Calculated properties

HSE06+D3 gives Bi<sub>3</sub>O<sub>2</sub>Cl<sub>5</sub> (P-1) a total magnetic moment of 0.00 μB/formula unit.
DFT (r2SCAN) predicts that FeB-type LaSi has a total magnetic moment of 0.00 μB per formula unit.
DFT (r2SCAN) predicts that Sc<sub>2</sub>K<sub>3</sub>Sb<sub>3</sub> (C2/m) has a magnetic moment of 0.00 μB/formula unit.
DFT (r2SCAN) predicts that PdPtBe2 (P4/mmm) has a magnetic moment of 0.00 μB per formula unit.
DFT (r2SCAN) gives Ag3AuRu2(SO4)6 (P-1) (remark: the magnetic order is undecided) a net moment of 2.00 μB/formula unit.
r2SCAN+rVV10 predicts that KGdCl4 (P-1) has a total magnetic moment of 0.00 μB per formula unit.
DFT (r2SCAN) gives La3BiO6 (Cmcm) a net magnetic moment of 0.00 μB per formula unit.
DFT (r2SCAN) gives Ag<sub>2</sub>OsSc<sub>8</sub> (C2/m) a magnetic moment per formula unit of 0.00 μB.
r2SCAN+rVV10 gives ThCa<sub>2</sub>I<sub>6</sub> (P3m1) a total magnetic moment per formula unit of 0.00 μB.
DFT (r2SCAN) predicts that Zr<sub>5</sub>C<sub>4</sub> (C2/m) has a net magnetic moment of 0.00 μB per formula unit.
RPBE gives PtFeNi<sub>2</sub> (P4/mmm) a total magnetic moment of 4.79 μB/formula unit.
DFT (PBE) predicts that Re<sub>2</sub>S<sub>3</sub>Se (P3m1) has a net moment per formula unit of 0.00 μB.
hybrid DFT (HSE06) gives Al<sub>2</sub>C<sub>3</sub>N<sub>6</sub> (R-3c) a magnetic moment of 0.00 μB per formula unit.
DFT (r2SCAN) gives NiHoSi<sub>2</sub> (Immm) (remark: 4f moments left out) a net magnetic moment of 0.00 μB per formula unit.
DFT (r2SCAN) predicts that AlTlO<sub>2</sub> (Pna2<sub>1</sub>) has a net magnetic moment of 0.00 μB/formula unit.
DFT (r2SCAN) gives MgCuLaS<sub>3</sub> (Cmcm) a magnetic moment of 0.00 μB per formula unit.